formula  space group  functional  result
tetragonal AuRhMg₅  No. 123  r2SCAN meta-GGA  cell volume (Z = 1) 134.0 Å³; volume per atom 19.15 Å³
triclinic AuSbF₆  No. 2  r2SCAN meta-GGA  cell volume (Z = 1) 131.2 Å³
triclinic Sb₄Te₄SeS₃  No. 1  PET-OMAD-S+D3(BJ) (machine-learned potential)  cell volume 306.9 Å³; number of atoms in the cell 12
orthorhombic Ni₃CoSi₈  No. 47  DFT (PBEsol)  cell volume 153.4 Å³; number of formula units Z 1
La3Ag2NiGa2Sn  Amm2  r2SCAN meta-GGA  cell volume (18 atoms) 417.9 Å³
Ti2Sb  Pnma  PET-OMat-S (machine-learned potential)  cell volume (Z = 4) 227.5 Å³
YAgO2  P63/mmc  DFT (PBE)  cell volume (Z = 2) 134.5 Å³
orthorhombic AgCuO  No. 63  r²SCAN+D4  cell volume 161.2 Å³; number of formula units Z 4; volume per atom 13.43 Å³
monoclinic V₄Pb₃Ba₃S₁₆  No. 12  DFT (PBEsol)  cell volume 1295 Å³; number of atoms in the cell 52
Sc4PtIr3  I4/mmm  DFT (PBEsol)  cell volume 263.8 Å³; number of atoms in the cell 16
cubic WLuF₆  No. 225  optB88-vdW  cell volume 592.3 Å³; number of formula units Z 4
L12 AgPt₃  -  PET-OMat-S (machine-learned potential)  cell volume 63.92 Å³; number of atoms in the cell 4
Mn2ThO6  C2/m  r²SCAN+U  cell volume 220.3 Å³; number of atoms in the cell 18; volume per atom 12.24 Å³
rhombohedral Ga₃In₄P₃As₄  No. 160  r2SCAN meta-GGA  cell volume (hexagonal axes) 1044 Å³; number of atoms in the cell 42
orthorhombic Co₅Ir₃  No. 25  MACE-MPA-0 (machine-learned potential)  cell volume (Z = 1) 98.91 Å³; volume per atom 12.36 Å³
monoclinic CrLa₂O₆  No. 15  DFT (PBE)  cell volume (Z = 4) 523.1 Å³; volume per atom 14.53 Å³
orthorhombic Nb₂MgO₅  No. 63  HSE06 hybrid DFT  cell volume 395.6 Å³; number of atoms in the cell 32
orthorhombic MgSr₃O₄  No. 65  r2SCAN meta-GGA  cell volume 245.0 Å³; number of atoms in the cell 16
rhombohedral CuMgBa₂  No. 160  r2SCAN meta-GGA  cell volume (hexagonal axes, Z = 3) 507.1 Å³; volume per atom 42.26 Å³
tetragonal ZrSrN₂  No. 122  r2SCAN meta-GGA  cell volume 285.3 Å³; number of formula units Z 4
Pb2ZrSnO6  P4/mmm  WC  cell volume 140.3 Å³; number of formula units Z 1
monoclinic TaBiPb₂S₆  No. 12  RPBE  cell volume 525.7 Å³; number of formula units Z 2
GaAlN2  R3m  SevenNet-0 (machine-learned potential)  cell volume (hexagonal axes, 12 atoms) 134.2 Å³; volume per atom 11.19 Å³
cubic IrNiScY  No. 216  r2SCAN meta-GGA  cell volume 286.4 Å³; number of formula units Z 4
tetragonal Cr₃V₂  No. 139  HISS  cell volume (Z = 2) 116.3 Å³
hexagonal Cu₃Mg₂Ge  No. 194  r2SCAN meta-GGA  cell volume 173.8 Å³; number of formula units Z 2
ε-TiH₂  -  DFT (PBEsol)  cell volume 41.75 Å³; number of formula units Z 2
tetragonal Al₂Fe₆N  No. 123  DFT (PBEsol)  cell volume (9 atoms) 96.10 Å³
alpha-Cd3P2  P42/nmc  r2SCAN meta-GGA  cell volume (40 atoms) 953.2 Å³
AlB2-type CrB₂  -  DFT (PBEsol)  cell volume 22.41 Å³; number of formula units Z 1; volume per atom 7.470 Å³
monoclinic ZnMg₅O₆  No. 8  MACE-MPA-0 (machine-learned potential)  cell volume (24 atoms) 272.1 Å³
tetragonal InHg  No. 123  r2SCAN meta-GGA  cell volume (2 atoms) 51.02 Å³